Simulation summary

rhombohedral Li₅Tl₂ (R-3m) / r2SCAN / phonon cutoff energy 46 meV
tetragonal AuIrRh₂ (P4/mmm) / r2SCAN / N(EF) with SOC 0.85 per eV per atom
FeCo2 (Cmcm) / r2SCAN / hyperbolic bandwidth 0.00 eV / average interband contribution to Im(ε) in the 800–2500 nm range 18
tetragonal Al₈Cr₄Dy (I4/mmm) / r2SCAN / mean-field transition temperature TMF without 4f moments 2800 K / Curie–Weiss temperature excluding 4f moments -1570 K / total magnon bandwidth W_mag 599 meV
UIBr3 (C2/m) / r2SCAN+rVV10 / highest phonon frequency ω_max 233 cm^-1 / highest Γ-point LO phonon wavenumber 233 cm^-1
rhombohedral perovskite GaLaO₃, neutral vacancy on the O sublattice, O-rich / r2SCAN / formation enthalpy 5.63 eV
tetragonal AgCdCsTe₂ (I-4m2) / r2SCAN / lattice parameter a 4.637 Å / unit-cell parameter c 16.00 Å / ρ 5.873 g cm⁻³ / mean NN distance 3.121 Å / shortest interatomic distance 2.907 Å
trigonal AgAlCaF₆ (P-31c) / r2SCAN / Pugh's ratio B/G 2.53 / longitudinal acoustic velocity 5.27 km s⁻¹ / transverse speed of sound 2.68 km s⁻¹ / average acoustic velocity 3.01 km s⁻¹ / Debye temperature (ΘD) 377 K / minimal lattice thermal conductivity (k_min) 1.1 W/(m K)
TlNpSbO6 (Imma), 237Np Mössbauer spectrum / r2SCAN / Np Mössbauer shift δ (w.r.t. NpAl₂) -61 mm/s
tetragonal Ba₂Pt₃Sn₄Zn (P-4m2) / r2SCAN / number of electrons in occupied 5p states per Ba atom 6.0 / normalized first moment of the occupied Ba 5p projected density of states about EF -13.39 eV / number of electrons in occupied 5d states per Pt atom 9.2 / normalized first moment of the occupied Pt 5d projected density of states about EF -3.23 eV / number of electrons in occupied 3d states per Zn atom 10 / normalized first moment of the occupied Zn 3d projected density of states about EF -7.50 eV
hexagonal AsBaNa (P-62m) / r2SCAN+rVV10 / volume per atom 29.8 Å^3/atom
Ge2Sb2Te5 (Cm) / r2SCAN+rVV10 / unscreened plasma frequency 0.85 eV / root-mean-square Fermi velocity 4.76 ×10⁵ m/s / interconnect figure of merit ρλ 363 ×10⁻¹⁶ Ω m² / ħω_p,min 0.38 eV / maximum plasma energy ħω_p 1.25 eV / product of resistivity and electron mean free path along the most favourable axis 191 ×10⁻¹⁶ Ω m²